First-principles data

| compound | space group | method | result |
|---|---|---|---|
| Mg6Ag5Ga | Cmmm | DFT (r2SCAN) | cell volume (24 atoms) 434.2 Å³; volume per atom 18.09 Å³ |
| V5Al4 | I4/mmm | DFT (r2SCAN) | volume of the unit cell 253.8 Å³; number of atoms in the cell 18 |